Computed values

compound & symmetry & method & result \\
\hline
Mn$_{3}$Te$_{4}$ & C2/m & r2SCAN & energy above hull (E$_{hull}$) 46 meV per atom; energy of cohesion 3.16 eV per atom; DOS at E$_{F}$ 0.40 per eV per atom; band-structure Sommerfeld coefficient γ$_{band}$ 6.58 mJ/(mol K²); density ρ 6.09 g/cc; formation energy per atom including spin-orbit coupling -0.470 eV per atom \\
Fe$_{8}$MgSc$_{3}$ & R3m & r2SCAN & energy above hull (E$_{hull}$) 39 meV per atom; energy of cohesion 4.34 eV per atom; DOS at E$_{F}$ 0.53 per eV per atom; band-structure Sommerfeld coefficient γ$_{band}$ 15.0 mJ/(mol K²); density ρ 5.74 g/cc \\
LiNb$_{2}$O$_{5}$ & Cmcm & r2SCAN & energy above hull (E$_{hull}$) 50 meV per atom; energy of cohesion 6.33 eV per atom; DOS at E$_{F}$ 0.14 per eV per atom; band-structure Sommerfeld coefficient γ$_{band}$ 2.64 mJ/(mol K²); density ρ 4.52 g/cc \\
Fr$_{5}$N$_{3}$Pt$_{3}$ & P-62m & r2SCAN+rVV10 & energy above hull (E$_{hull}$) 0.0 meV per atom; DOS at E$_{F}$ 0.31 per eV per atom; band-structure Sommerfeld coefficient γ$_{band}$ 8.1 mJ/(mol K²); density ρ 8.59 g/cc; formation energy per atom including spin-orbit coupling -0.206 eV per atom \\
Mn$_{2}$Pd$_{9}$V & P4/mmm & r2SCAN & energy above hull (E$_{hull}$) 6 meV per atom; energy of cohesion 4.34 eV per atom; DOS at E$_{F}$ 0.73 per eV per atom; band-structure Sommerfeld coefficient γ$_{band}$ 20.6 mJ/(mol K²); density ρ 10.5 g/cc \\
Fe$_{4}$Ni$_{5}$ & Immm & r2SCAN & energy above hull (E$_{hull}$) 88 meV per atom; energy of cohesion 4.68 eV per atom; DOS at E$_{F}$ 0.68 per eV per atom; band-structure Sommerfeld coefficient γ$_{band}$ 14.40 mJ/(mol K²); density ρ 8.49 g/cc \\
ZrNi15Si4 & P4/mmm & r2SCAN & energy above hull (E$_{hull}$) 30 meV per atom; energy of cohesion 5.12 eV per atom; DOS at E$_{F}$ 0.46 per eV per atom; band-structure Sommerfeld coefficient γ$_{band}$ 21.8 mJ/(mol K²); density ρ 8.27 g/cc \\
AlBiC$_{2}$Ti$_{4}$ & P-6m2 & r2SCAN & energy above hull (E$_{hull}$) 69 meV per atom; energy of cohesion 5.64 eV per atom; DOS at E$_{F}$ 0.39 per eV per atom; band-structure Sommerfeld coefficient γ$_{band}$ 7.36 mJ/(mol K²); density ρ 6.30 g/cc; formation energy per atom including spin-orbit coupling -0.654 eV per atom \\
PaTe2I2 & C2/m & r2SCAN+rVV10 & energy above hull (E$_{hull}$) 0.0 meV per atom; energy of cohesion 3.88 eV per atom; DOS at E$_{F}$ 0.19 per eV per atom; band-structure Sommerfeld coefficient γ$_{band}$ 2.20 mJ/(mol K²); density ρ 6.44 g/cc; formation energy per atom including spin-orbit coupling -0.921 eV per atom \\
BaPt$_{2}$Zn$_{3}$ & C2/m & r2SCAN & energy above hull (E$_{hull}$) 37 meV per atom; energy of cohesion 3.60 eV per atom; DOS at E$_{F}$ 0.35 per eV per atom; band-structure Sommerfeld coefficient γ$_{band}$ 4.98 mJ/(mol K²); density ρ 9.78 g/cc; formation energy per atom including spin-orbit coupling -0.602 eV per atom \\
CaGe$_{3}$Sr & Cmcm & r2SCAN & energy above hull (E$_{hull}$) 46 meV per atom; energy of cohesion 3.70 eV per atom; DOS at E$_{F}$ 0.32 per eV per atom; band-structure Sommerfeld coefficient γ$_{band}$ 3.75 mJ/(mol K²); density ρ 4.50 g/cc \\
NiSi$_{2}$Y & R-3m & r2SCAN & energy above hull (E$_{hull}$) 69 meV per atom; energy of cohesion 5.33 eV per atom; DOS at E$_{F}$ 0.30 per eV per atom; band-structure Sommerfeld coefficient γ$_{band}$ 2.84 mJ/(mol K²); density ρ 5.15 g/cc \\